| formula | symmetry | method | result |
|---|---|---|---|
| Au1 Ge1 La3 Se7 | P6_3 | r2SCAN+rVV10 | rms atomic displacement of lanthanum per Cartesian direction at 0 K 0.037 angstrom; rms atomic displacement of gold per Cartesian direction at 0 K 0.038 angstrom; rms atomic displacement of germanium per Cartesian direction at 0 K 0.041 angstrom; rms atomic displacement of selenium per Cartesian direction at 0 K 0.043 angstrom |
| La1 Ni2 Si2 | I4/mmm | r2SCAN | rms atomic displacement of lanthanum per Cartesian direction at 0 K 0.033 angstrom; rms atomic displacement of nickel per Cartesian direction at 0 K 0.047 angstrom; rms atomic displacement of silicon per Cartesian direction at 0 K 0.050 angstrom |